DFT results

With r2SCAN meta-GGA, we obtain for Y4HfC9 [I4/mmm] a cell volume of 380.5 Å³, a number of formula units Z of 2 and a volume per atom of 13.59 Å³.
With r2SCAN meta-GGA, we obtain for NiRh2InB [P4/mmm] a cell volume of 65.60 Å³, a number of atoms in the cell of 5 and a volume per atom of 13.12 Å³.
Calculations on C15 HfW₂ [#227] with r2SCAN meta-GGA yield a cell volume (Z = 8) of 436.6 Å³.
With MACE-MPA-0 (machine-learned potential), we obtain for Ba₂BiNbO₆ [#123] a cell volume (Z = 1) of 163.8 Å³.
With r2SCAN meta-GGA, we obtain for AuHf₄N₂P [#187] a cell volume of 121.7 Å³, a number of formula units Z of 1 and a volume per atom of 15.21 Å³.
With SevenNet-0 (machine-learned potential), we obtain for Si₂WZr [#26] a cell volume (8 atoms) of 128.6 Å³ and a volume per atom of 16.08 Å³.
Calculations on Y2In [P63/mmc] with GGA-PBE yield a cell volume (6 atoms) of 170.2 Å³.
Calculations on TiNbP4 [Cm] with r2SCAN meta-GGA yield a cell volume (12 atoms) of 189.0 Å³.